At the r2SCAN meta-GGA level, Mn3O4 (Pbcm) shows a cell volume V of 280.8 Å³ and a number of formula units Z of 4.